DFT results

La₄Sb₃As (space group Cmmm, #65) | r2SCAN+rVV10 | wavelength of the dip in reflectivity: 600 nm | R_min at the reflectivity dip: 34 %